Within r²SCAN, La3Co2Ga3 (C2/m, no. 12) is found to have a mean La Bader volume of 23.4 Å³, a mean Co Bader volume of 16.2 Å³ and a mean Ga Bader volume of 24.1 Å³.
Within r²SCAN, SrNiRhGa2 (I-4m2, no. 119) is found to have a computed E_gap of 0.0 eV.